DFT results

1. FeSi-type CoSi: BLYP unit cell volume 91.28 Å³, number of formula units Z 4
2. AgCu2 (Cmcm): MACE-MPA-0 (machine-learned potential) cell volume (Z = 4) 169.8 Å³, volume per atom 14.15 Å³
3. Ta2Nb2VC5 (R3m): DFT (r2SCAN) cell volume V (hexagonal axes) 323.4 Å³, number of atoms in the cell 30
4. A15 Mo3Ge: DFT-PBE unit cell volume 121.7 Å³, number of formula units Z 2
5. ThIr2P2 (P3121): DFT (r2SCAN) volume of the conventional unit cell 278.2 Å³, number of atoms in the cell 15, volume per atom 18.55 Å³
6. CsRb2VO4 (I-42m): DFT (r2SCAN) volume of the conventional unit cell (Z = 2) 348.8 Å³
7. Ba2Pt3 (Cmce): DFT (r2SCAN) unit cell volume 504.6 Å³, number of atoms in the cell 20
8. Ca2ZrO4 (Pbam): MACE-MPA-0 (machine-learned potential) unit cell volume 192.1 Å³, number of formula units Z 2